When RbC6O2Br4 in P212121, no. 19 is calculated with r²SCAN shifted to the HSE06 gap, the refractive index n (λ → ∞) is 1.87, the ε∞ is 3.50, the index of refraction at 589 nm is 1.96 and the zero-frequency electronic birefringence Δn(0) is 0.371.

We ran r²SCAN+U shifted to the HSE06 gap on pyrochlore Gd2Mn2O7 and found that its refractive index n (λ → ∞) is 2.48, its ε∞ is 6.14, its index of refraction at 589 nm is 2.69, its absorption threshold for vertical transitions at α = 1 μm⁻¹ is 2.70 eV, its theoretical onset energy in excess of the band gap Eg is 0.29 eV and its absorption threshold for vertical transitions at α = 10 μm⁻¹ is 2.99 eV.

We ran r²SCAN shifted to the HSE06 gap on Ca2InIrO6 in P21/c, no. 14 and found that its refractive index n (λ → ∞) is 2.45, its ε∞ is 6.00, its index of refraction at 589 nm is 2.46, its zero-frequency electronic birefringence Δn(0) is 0.156, its double refraction for 589 nm light is 0.483 and its absorption threshold for vertical transitions at α = 1 μm⁻¹ is 1.44 eV.

We ran r²SCAN+rVV10 shifted to the HSE06 gap on Fr2GeCl4 in I4/mmm and found that its refractive index n (λ → ∞) is 2.00, its ε∞ is 4.01, its index of refraction at 589 nm is 2.32, its zero-frequency electronic birefringence Δn(0) is 0.186, its double refraction for 589 nm light is 0.553 and its absorption threshold for vertical transitions at α = 1 μm⁻¹ is 2.20 eV.

We ran r²SCAN shifted to the HSE06 gap on CaBeO2 in P3121 and found that its refractive index n (λ → ∞) is 1.76, its ε∞ is 3.08, its index of refraction at 589 nm is 1.77, its zero-frequency electronic birefringence Δn(0) is 0.009, its double refraction for 589 nm light is 0.009 and its constringence is 59.

When Ba6Y2Al4O15 in P2/c, no. 13 is calculated with r²SCAN shifted to the HSE06 gap, the refractive index n (λ → ∞) is 1.83, the ε∞ is 3.35, the index of refraction at 589 nm is 1.86, the zero-frequency electronic birefringence Δn(0) is 0.020, the double refraction for 589 nm light is 0.021 and the constringence is 46.

We ran r²SCAN shifted to the HSE06 gap on RbBe2P3O10 in C2/c, no. 15 and found that its refractive index n (λ → ∞) is 1.53, its ε∞ is 2.33, its index of refraction at 589 nm is 1.54, its zero-frequency electronic birefringence Δn(0) is 0.006, its double refraction for 589 nm light is 0.007 and its constringence is 92.

When CsYbCl3 in Pm-3m is calculated with r²SCAN shifted to the HSE06 gap with spin–orbit coupling, the refractive index n (λ → ∞) is 1.74, the ε∞ is 3.04, the index of refraction at 589 nm is 1.82, the absorption threshold for vertical transitions at α = 1 μm⁻¹ is 2.65 eV, the theoretical onset energy in excess of the band gap Eg is 0.09 eV and the absorption threshold for vertical transitions at α = 10 μm⁻¹ is 3.04 eV.

When CsCu2I3 in Cmcm, no. 63 is calculated with r²SCAN+rVV10 shifted to the HSE06 gap, the refractive index n (λ → ∞) is 2.07, the ε∞ is 4.26, the index of refraction at 589 nm is 2.14, the zero-frequency electronic birefringence Δn(0) is 0.031, the double refraction for 589 nm light is 0.032 and the constringence is 20.

We ran r²SCAN+U shifted to the HSE06 gap on LiYMo3O8 in P3m1, no. 156 and found that its refractive index n (λ → ∞) is 2.24, its ε∞ is 5.01, its index of refraction at 589 nm is 2.41, its zero-frequency electronic birefringence Δn(0) is 0.229, its double refraction for 589 nm light is 0.251 and its absorption threshold for vertical transitions at α = 1 μm⁻¹ is 2.06 eV.

We ran r²SCAN+rVV10 shifted to the HSE06 gap on C12H32CaO19 in C2, no. 5 and found that its refractive index n (λ → ∞) is 1.56, its ε∞ is 2.44, its index of refraction at 589 nm is 1.57, its zero-frequency electronic birefringence Δn(0) is 0.049, its double refraction for 589 nm light is 0.051 and its constringence is 73.

When C24H26Cl2N4O12 in P2/c is calculated with r²SCAN+rVV10 shifted to the HSE06 gap, the refractive index n (λ → ∞) is 1.77, the ε∞ is 3.12, the index of refraction at 589 nm is 1.82, the zero-frequency electronic birefringence Δn(0) is 0.289, the double refraction for 589 nm light is 0.313 and the constringence is 19.

We ran r²SCAN shifted to the HSE06 gap with spin–orbit coupling on YAt2Br in C2/m, no. 12 and found that its refractive index n (λ → ∞) is 2.14, its ε∞ is 4.58, its index of refraction at 589 nm is 2.28, its zero-frequency electronic birefringence Δn(0) is 0.123, its double refraction for 589 nm light is 0.175 and its absorption threshold for vertical transitions at α = 1 μm⁻¹ is 2.96 eV.

When Ba2Ga2SiO7 in P21, no. 4 is calculated with r²SCAN shifted to the HSE06 gap, the refractive index n (λ → ∞) is 1.73, the ε∞ is 2.98, the index of refraction at 589 nm is 1.75, the zero-frequency electronic birefringence Δn(0) is 0.018, the double refraction for 589 nm light is 0.019 and the constringence is 52.

When YMoO4 in C2/c, no. 15 is calculated with r²SCAN+U shifted to the HSE06 gap, the refractive index n (λ → ∞) is 2.25, the ε∞ is 5.08, the index of refraction at 589 nm is 2.35, the zero-frequency electronic birefringence Δn(0) is 0.141, the double refraction for 589 nm light is 0.172 and the absorption threshold for vertical transitions at α = 1 μm⁻¹ is 2.84 eV.

When RbLiScF5 in C2/c is calculated with r²SCAN shifted to the HSE06 gap, the refractive index n (λ → ∞) is 1.41, the ε∞ is 1.99, the index of refraction at 589 nm is 1.42, the zero-frequency electronic birefringence Δn(0) is 0.022, the double refraction for 589 nm light is 0.023 and the constringence is 91.

We ran r²SCAN+rVV10 shifted to the HSE06 gap on C3H5BrN2O in P21/c and found that its refractive index n (λ → ∞) is 1.72, its ε∞ is 2.97, its index of refraction at 589 nm is 1.75, its zero-frequency electronic birefringence Δn(0) is 0.144, its double refraction for 589 nm light is 0.153 and its constringence is 35.

When Ni5Cr(PO4)6 in R3, no. 146 is calculated with r²SCAN+U shifted to the HSE06 gap, the refractive index n (λ → ∞) is 3.22, the ε∞ is 10.4, the index of refraction at 589 nm is 0.97, the zero-frequency electronic birefringence Δn(0) is 0.288, the double refraction for 589 nm light is 0.014 and the absorption threshold for vertical transitions at α = 1 μm⁻¹ is 0.64 eV.

We ran r²SCAN shifted to the HSE06 gap with spin–orbit coupling on ordered Rb0.5K0.5PbAs in P3m1, no. 156 and found that its refractive index n (λ → ∞) is 3.40, its ε∞ is 11.5, its index of refraction at 589 nm is 3.58, its zero-frequency electronic birefringence Δn(0) is 0.631, its double refraction for 589 nm light is 1.084 and its absorption threshold for vertical transitions at α = 1 μm⁻¹ is 0.51 eV.

When 12R-PbI2 is calculated with r²SCAN+rVV10 shifted to the HSE06 gap, the refractive index n (λ → ∞) is 2.45, the ε∞ is 6.02, the index of refraction at 589 nm is 2.65, the zero-frequency electronic birefringence Δn(0) is 0.041, the double refraction for 589 nm light is 0.059 and the constringence is 9.8. In experiments on PbI2 (P-3m1), the refractive index is 2.7 and the electronic permittivity is 5.9 (along c, infrared reflectivity).

When K2Tl2CdCl6 in C2/m, no. 12 is calculated with r²SCAN+rVV10 shifted to the HSE06 gap, the refractive index n (λ → ∞) is 1.80, the ε∞ is 3.23, the index of refraction at 589 nm is 1.84, the zero-frequency electronic birefringence Δn(0) is 0.032, the double refraction for 589 nm light is 0.038 and the constringence is 26.

We ran r²SCAN+rVV10 shifted to the HSE06 gap on β-KrF2 in P42/mnm and found that its refractive index n (λ → ∞) is 1.71, its ε∞ is 2.93, its index of refraction at 589 nm is 1.75, its zero-frequency electronic birefringence Δn(0) is 0.483, its double refraction for 589 nm light is 0.531 and its constringence is 25.

When Cs2RbPbBr5 in Immm is calculated with r²SCAN+rVV10 shifted to the HSE06 gap, the refractive index n (λ → ∞) is 1.80, the ε∞ is 3.24, the index of refraction at 589 nm is 1.87, the zero-frequency electronic birefringence Δn(0) is 0.085, the double refraction for 589 nm light is 0.133 and the constringence is 14.

When Rb2AgIrCl6 in Fm-3m, no. 225 is calculated with r²SCAN+rVV10 shifted to the HSE06 gap, the refractive index n (λ → ∞) is 2.01, the ε∞ is 4.03, the index of refraction at 589 nm is 2.09, the absorption threshold for vertical transitions at α = 1 μm⁻¹ is 3.76 eV, the theoretical onset energy in excess of the band gap Eg is 1.56 eV and the absorption threshold for vertical transitions at α = 10 μm⁻¹ is 4.12 eV.